First-principles data

Q: What does DFT (r2SCAN) give for hexagonal niobium(II) sulfide (NbS) (P-6m2, No. 187)?
A: The vibrational entropy (50 K) is 2.0 J/(mol K), the vibrational entropy (100 K) is 11.2 J/(mol K), the vibrational entropy (200 K) is 32.0 J/(mol K), the vibrational entropy (298 K) is 48.6 J/(mol K), the vibrational entropy (600 K) is 81.0 J/(mol K) and the vibrational entropy (1000 K) is 106.0 J/(mol K).

In the lab, SrCO3 (Pnma) shows a heat capacity of 84.3 J/(mol K) (298 K).
Task: estimate the r2SCAN, quasi-harmonic to first order, at constant pressure, with the electrons' part, if any result for strontianite (SrCO3) (Pnma).
Answer: heat capacity at constant pressure at 300 K by r2SCAN 84.0 J/(mol K)